Calculated properties

Mg6NiIn2 (P-62m, no. 189) by r2SCAN meta-GGA -> states at the Fermi level per eV per atom of its element (Ni 3d) 0.39, states at the Fermi level per eV per atom of its element (In 5s) 0.063, states at the Fermi level per eV per atom of its element (In 5p) 0.67
TlO3Cl (R3m, no. 160), neutral chlorine vacancy, 35-atom supercell by r2SCAN meta-GGA (remark: doubtful: the cell's symmetry or starting geometry may have kept it from a lower structure) -> mean outward shift of the defect site's first shell of neighbours -0.282 Å, largest shift of a host atom 0.554 Å
Mg3Te2S (Cc), +0.75% biaxial strain in the (001) plane by HSE06 hybrid DFT -> calculated band gap 3.08 eV
Sr4YIn5 (P4/mmm, no. 123) by r2SCAN meta-GGA -> reflectance (450 nm) 62 %, reflectance (550 nm) 58 %, reflectance (633 nm) 61 %, reflectance (650 nm) 61 %